First-principles data

[DFT-r2SCAN] MoTc₂Si (P4₂/n, No. 86): volume of the conventional unit cell = 454.7 Å³, number of atoms in the cell = 32
[DFT-r2SCAN] Li₆CeU₂N₆ (P3̄, No. 147): volume of the conventional unit cell (Z = 1) = 180.3 Å³
[vdW-DF-cx] Sn2Ta2TiSe10 (P3m1): volume of the conventional unit cell = 353.9 Å³, number of atoms in the cell = 15
[r²SCAN+U] Li₄TiF₇ (Imm2, No. 44): volume of the conventional unit cell = 289.4 Å³, number of formula units Z = 2